First-principles data

compound, symmetry, method, inverse screening length [Å⁻¹]
tetragonal gallium oxide, I4/m, a fit to the RPA's screening (on r2SCAN's bands), 1.32